| Crystal | Space group | Method | Theoretical Eg of the non-polar reference phase [eV] |
|---|---|---|---|
| CrP3O9 | Cc, No. 9 | r²SCAN+U | 3.50 |
| YTa3O9 | P1 | DFT (r2SCAN) | 3.29 |